- K4GeSe4 (P-43n): r²SCAN+rVV10 with HSE06 band edges (remark: only lower bounds) n-type Fermi-level limit below the conduction band edge 0.20 eV
- K₂TeO₃ (potassium tellurite) (P3̄): r²SCAN with HSE06 band edges n-type Fermi-level limit below the conduction band edge 0.79 eV